Calculated properties

* Ti3Ni4P4 in #71: r²SCAN volume of the unit cell (Z = 2) 271.5 Å³
* GaSb in #63: GGA-PBEsol volume of the unit cell 182.2 Å³, number of atoms in the cell 8